crystal; symmetry; system; method; remark; result
Ag5ScF8; C2; n-type carriers; HSE06 + spin-orbit coupling; -; "S (900 K, doping 1e+18 cm⁻³) -557 μV K⁻¹; S (900 K, doping 1e+19 cm⁻³) -360 μV K⁻¹; S (900 K, doping 1e+20 cm⁻³) -174 μV K⁻¹"
C8HCsN4O2; P-1; n-type carriers; HSE06 + spin-orbit coupling; The electrons are so heavy that they may hop rather than move in bands, which the calculation assumes; "S (900 K, doping 1e+18 cm⁻³) -787 μV K⁻¹; S (900 K, doping 1e+19 cm⁻³) -588 μV K⁻¹; S (900 K, doping 1e+20 cm⁻³) -390 μV K⁻¹; S (900 K, doping 1e+21 cm⁻³) -188 μV K⁻¹"
ZnSnAsP; R3m; electrons; r2SCAN + spin-orbit coupling; The undoped crystal's own electrons and holes change the coefficient by 10 μV/K or more up to 10¹⁸ per cm³ at 600 K and up to 10¹⁹ at 900 K, and the second set's often at heavier doping and lower temperature too. Those values hang on the gap, and on giving electrons and holes the same relaxation time. r2SCAN usually makes a gap too narrow. HSE06 gives these bands a gap of 0.57 eV; "S (900 K, doping 1e+18 cm⁻³) -149 μV K⁻¹; S (900 K, doping 1e+19 cm⁻³) -237 μV K⁻¹; S (900 K, doping 1e+20 cm⁻³) -186 μV K⁻¹"
Al2GeTe; I-42d; electrons; r2SCAN + spin-orbit coupling; -; "S (900 K, doping 1e+18 cm⁻³) -636 μV K⁻¹; S (900 K, doping 1e+19 cm⁻³) -442 μV K⁻¹; S (900 K, doping 1e+20 cm⁻³) -251 μV K⁻¹; S (900 K, doping 1e+21 cm⁻³) -106 μV K⁻¹"
BiMgO3; Pnma; positive charge carriers (holes); HSE06 + spin-orbit coupling; -; "S (900 K, doping 1e+18 cm⁻³) 10 μV K⁻¹; S (900 K, doping 1e+19 cm⁻³) 10 μV K⁻¹; S (900 K, doping 1e+20 cm⁻³) 12 μV K⁻¹; S (900 K, doping 1e+21 cm⁻³) 29 μV K⁻¹"
BaLaCuO3; Cmcm; n-type carriers; HSE06 + spin-orbit coupling; -; "S (900 K, doping 1e+18 cm⁻³) -703 μV K⁻¹; S (900 K, doping 1e+19 cm⁻³) -504 μV K⁻¹; S (900 K, doping 1e+20 cm⁻³) -306 μV K⁻¹; S (900 K, doping 1e+21 cm⁻³) -113 μV K⁻¹"
HgBeS2; I-42d; n-type carriers; r2SCAN + spin-orbit coupling; -; "S (900 K, doping 1e+18 cm⁻³) -470 μV K⁻¹; S (900 K, doping 1e+19 cm⁻³) -277 μV K⁻¹; S (900 K, doping 1e+20 cm⁻³) -117 μV K⁻¹"
AuSiAs; C2; positive charge carriers (holes); HSE06 + spin-orbit coupling; -; "S (900 K, doping 1e+18 cm⁻³) 353 μV K⁻¹; S (900 K, doping 1e+19 cm⁻³) 467 μV K⁻¹; S (900 K, doping 1e+20 cm⁻³) 284 μV K⁻¹; S (900 K, doping 1e+21 cm⁻³) 121 μV K⁻¹"
BiGeTe3; P-31m; electrons; r2SCAN + spin-orbit coupling; The undoped crystal's own electrons and holes change the coefficient by 10 μV/K or more up to 10¹⁸ per cm³ at 300 K, up to 10¹⁹ at 600 K and up to 10¹⁹ at 900 K, and the second set's often at heavier doping and lower temperature too. Those values hang on the gap, and on giving electrons and holes the same relaxation time. r2SCAN usually makes a gap too narrow. HSE06 gives these bands a gap of 0.08 eV; "S (900 K, doping 1e+18 cm⁻³) -60 μV K⁻¹; S (900 K, doping 1e+19 cm⁻³) -117 μV K⁻¹; S (900 K, doping 1e+20 cm⁻³) -157 μV K⁻¹"
AgAsSe3F6; C2/m; electrons; HSE06 + spin-orbit coupling; -; "S (900 K, doping 1e+18 cm⁻³) -722 μV K⁻¹; S (900 K, doping 1e+19 cm⁻³) -524 μV K⁻¹; S (900 K, doping 1e+20 cm⁻³) -327 μV K⁻¹; S (900 K, doping 1e+21 cm⁻³) -142 μV K⁻¹"
augelite Al2(PO4)(OH)3; -; n-type carriers; r2SCAN + spin-orbit coupling; -; "S (900 K, doping 1e+18 cm⁻³) -545 μV K⁻¹; S (900 K, doping 1e+19 cm⁻³) -348 μV K⁻¹; S (900 K, doping 1e+20 cm⁻³) -164 μV K⁻¹"
PrP5; P21/m; holes; r2SCAN + spin-orbit coupling; The undoped crystal's own electrons and holes change the coefficient by 10 μV/K or more up to 10¹⁸ per cm³ at 300 K, up to 10²⁰ at 600 K and up to 10²⁰ at 900 K, and the second set's often at heavier doping and lower temperature too. Those values, of which some even have their sign reversed, hang on the gap, and on giving electrons and holes the same relaxation time. r2SCAN usually makes a gap too narrow. In the DFT code and without spin-orbit coupling, HSE06 gives these bands a gap of 0.53 eV; "S (900 K, doping 1e+18 cm⁻³) -47 μV K⁻¹; S (900 K, doping 1e+19 cm⁻³) -17 μV K⁻¹; S (900 K, doping 1e+20 cm⁻³) 173 μV K⁻¹; S (900 K, doping 1e+21 cm⁻³) 112 μV K⁻¹"